Simulation summary

Crystal & Symmetry & System & Theory & Result \\
\hline
Hf2Pd3Au & P4mm, #99 & - & r2SCAN & unscreened intraband plasma energy 4.17 eV; smallest principal value of unscreened ħω_p 3.53 eV; energy of the lowest-lying plasmon 11.36 eV; opaque-surface solar absorptance α_sol 53 %; light transmittance τ_v of a 10 nm layer 42 %; spectral width of the hyperbolic regime 0.00 eV \\
FePdNi4 & P-3m1, #164 & (1,1) superlattice & PBEsol+SOC & mean density of states in a window of roughly ±0.4 eV centred on E_F 1.358 states/eV per atom; maximum spin magnetic moment on a single atom 2.548 μB; maximum on-site orbital magnetic moment (absolute value) 0.063 μB \\